Simulation summary

compound  space group  functional  remark  magnetic moment [μB/formula unit]
VCr2CoRh4  I4/mmm  PBEsol  doubtful: the k-mesh, or the interpolation on it, may be too coarse; another spin order may be lower  1.32
UCo2  Fd-3m  LDA  -  0.49